Calculated properties

- cubic CaTi2SnO6 (space group #225): SevenNet-0 (machine-learned potential) unit cell volume 482.0 Å³, number of formula units Z 4